First-principles data

Q: What does r²SCAN+rVV10 give for Fm-3m Al(100) on Pm-3m SrMnO3(100)?
A: The shortest film–substrate distance is 1.78 angstrom and the interfacial dipole is -1.66 eV.

Q: What does r²SCAN+rVV10 give for Fm-3m Rh2P(110) on Pnma Ca2GeO4(010)?
A: The shortest film–substrate distance is 2.12 angstrom and the interfacial dipole is 1.80 eV.

Task: estimate the r²SCAN+rVV10 result for fcc Al (110)/β-YSF (10-10).
Answer: shortest film–substrate distance 1.86 angstrom and interfacial dipole 0.373 eV

Q: What does r²SCAN+rVV10 give for tetragonal Hf<sub>3</sub>Si<sub>2</sub> (100)/orthorhombic Ag<sub>2</sub>O<sub>3</sub> (010)?
A: The shortest film–substrate distance is 1.63 angstrom and the interfacial dipole is -1.95 eV.

Q: What does r²SCAN+rVV10 give for cubic Ca (111)/hexagonal CaAgP (0001)?
A: The shortest film–substrate distance is 2.82 angstrom and the interfacial dipole is 1.12 eV.

Q: What does r²SCAN+rVV10 give for Fm-3m Co2MnGa(110) on F-43m GaAs(110)?
A: The shortest film–substrate distance is 2.28 angstrom and the interfacial dipole is 0.492 eV.

Q: What does r²SCAN+rVV10 give for P63/mmc Mo2GaC(0001) on Cmc21 Zn2PN3(100)?
A: The shortest film–substrate distance is 2.19 angstrom and the interfacial dipole is 0.902 eV.

Task: estimate the r²SCAN+rVV10 result for Fm-3m HoS(100) on Pnma Sb2S3(100).
Answer: shortest film–substrate distance 2.67 angstrom and interfacial dipole -1.55 eV

Q: What does r²SCAN+rVV10 give for C15 PrMg<sub>2</sub> (111)/tetragonal CsAgO (100)?
A: The shortest film–substrate distance is 2.00 angstrom and the interfacial dipole is 2.16 eV.

Q: What does r²SCAN+rVV10 give for hexagonal Co (0001)/tetragonal AlInAs<sub>2</sub> (100) [zincblende (110)]?
A: The shortest film–substrate distance is 2.42 angstrom and the interfacial dipole is 0.73 eV.

Task: estimate the r²SCAN+rVV10 result for tetragonal YSi<sub>2</sub> (001)/rhombohedral MoS<sub>2</sub> (0001).
Answer: shortest film–substrate distance 2.88 angstrom and interfacial dipole -0.127 eV

Q: What does r²SCAN+rVV10 give for I4/mmm TiAl3(001) on R-3m CuGaO2(01-12)?
A: The shortest film–substrate distance is 1.81 angstrom and the interfacial dipole is -0.25 eV.

Task: estimate the r²SCAN+rVV10 result for tetragonal VNi<sub>3</sub> (101)/cubic La<sub>2</sub>Hf<sub>2</sub>O<sub>7</sub> (110).
Answer: shortest film–substrate distance 1.83 angstrom and interfacial dipole 1.27 eV

Q: What does r²SCAN+rVV10 give for hexagonal WC (10-10)/tetragonal Cu<sub>2</sub>ZnGeSe<sub>4</sub> (001)?
A: The shortest film–substrate distance is 2.06 angstrom and the interfacial dipole is 0.857 eV.

Task: estimate the r²SCAN+rVV10 result for tetragonal Pb<sub>2</sub>ZrTiO<sub>6</sub> (110) [perovskite (100)]/trigonal CaMg<sub>2</sub>Sb<sub>2</sub> (0001).
Answer: shortest film–substrate distance 2.02 angstrom

Task: estimate the r²SCAN+rVV10 result for tetragonal CrO<sub>2</sub> (101)/trigonal Mg<sub>4</sub>Ta<sub>2</sub>O<sub>9</sub> (0001).
Answer: shortest film–substrate distance 2.00 angstrom and interfacial dipole 0.404 eV

Q: What does r²SCAN+rVV10 give for cubic ZnSe (110)/orthorhombic Bi<sub>2</sub>SiO<sub>5</sub> (100)?
A: The shortest film–substrate distance is 1.95 angstrom and the interfacial dipole is 0.613 eV.

Q: What does r²SCAN+rVV10 give for rhombohedral Sb (0001)/orthorhombic BaSiO<sub>3</sub> (001)?
A: The shortest film–substrate distance is 3.09 angstrom and the interfacial dipole is 0.507 eV.

Task: estimate the r²SCAN+rVV10 result for cubic LaZn (110)/rhombohedral Ag<sub>3</sub>AsSe<sub>3</sub> (11-20).
Answer: shortest film–substrate distance 2.53 angstrom and interfacial dipole -1.25 eV

Q: What does r²SCAN+rVV10 give for cubic NiMnSb (100)/cubic PbS (100)?
A: The shortest film–substrate distance is 2.34 angstrom.

Q: What does r²SCAN+rVV10 give for β-Ta<sub>2</sub>N (0001)/tetragonal CuBSe<sub>2</sub> (103)?
A: The shortest film–substrate distance is 2.10 angstrom and the interfacial dipole is -0.34 eV.

Q: What does r²SCAN+rVV10 give for TaN (10-11) (P-6m2)/monoclinic Cu<sub>2</sub>GeSe<sub>3</sub> (010)?
A: The shortest film–substrate distance is 2.56 angstrom and the interfacial dipole is -0.35 eV.

Task: estimate the r²SCAN+rVV10 result for Fd-3m MgCu2(110) on I-42d AgAlTe2(101).
Answer: shortest film–substrate distance 2.51 angstrom and interfacial dipole -0.23 eV

Task: estimate the r²SCAN+rVV10 result for L10 MnPt (110)/hexagonal CdS (10-10).
Answer: shortest film–substrate distance 2.36 angstrom and interfacial dipole -0.35 eV

Q: What does r²SCAN+rVV10 give for rutile RuO<sub>2</sub> (110)/rhombohedral Ca<sub>2</sub>PI (10-14)?
A: The shortest film–substrate distance is 2.19 angstrom and the interfacial dipole is 2.82 eV.

Task: estimate the r²SCAN+rVV10 result for C15 NdPt<sub>2</sub> (100)/cubic CdF<sub>2</sub> (110), coincidence cell 2.
Answer: shortest film–substrate distance 2.27 angstrom and interfacial dipole -0.580 eV

Q: What does r²SCAN+rVV10 give for trigonal Sc<sub>2</sub>C (0001)/δ-ZnCl<sub>2</sub> (110), coincidence cell 3?
A: The shortest film–substrate distance is 2.53 angstrom and the interfacial dipole is 0.260 eV.

Q: What does r²SCAN+rVV10 give for fcc Al (111)/X<sub>1</sub>-La<sub>2</sub>SiO<sub>5</sub> (100)?
A: The shortest film–substrate distance is 1.83 angstrom and the interfacial dipole is 2.32 eV.

Q: What does r²SCAN+rVV10 give for P-43m Cu3TaSe4(100) on P4/nmm SnO(001)?
A: The shortest film–substrate distance is 2.58 angstrom.

Task: estimate the r²SCAN+rVV10 result for Pm-3m LaZn(110) on P63/mmc Li3As(0001).
Answer: shortest film–substrate distance 2.52 angstrom and interfacial dipole 1.11 eV

Q: What does r²SCAN+rVV10 give for hexagonal NbSe<sub>2</sub> (0001)/trigonal CaZn<sub>2</sub>P<sub>2</sub> (0001)?
A: The shortest film–substrate distance is 2.80 angstrom and the interfacial dipole is 0.978 eV.

Task: estimate the r²SCAN+rVV10 result for monoclinic TaSb<sub>2</sub> (20-1)/cubic Gd<sub>2</sub>O<sub>3</sub> (110).
Answer: shortest film–substrate distance 2.08 angstrom and interfacial dipole 1.95 eV